Simulation summary

With r2SCAN+rVV10, we obtain for a La$_{2}$SiO$_{5}$(010) [P2$_{1}$/c]/Te$_{3}$SeO$_{8}$(001) [P$\bar{1}$] junction a work of separation (WoS) of 0.75 J/m2, a shortest distance across the interface of 2.16 Å and an interfacial dipole of 0.21 eV.
With r2SCAN+rVV10, we obtain for ScPSe$_{4}$ in C2/m (at T = 300 K) a lattice contribution to the thermal conductivity of 1.8 W/(m K), a lattice thermal conductivity without isotope scattering of 1.9 W/(m K), a lattice thermal conductivity of a polycrystal with 100 nm grains of 1.4 W/(m K), a lattice thermal diffusivity of 1.2 mm²/s, an isochoric heat capacity Cv of 1.47 MJ/(m³ K) and a heat-capacity-weighted anharmonic phonon linewidth as a percentage of frequency of 1.6.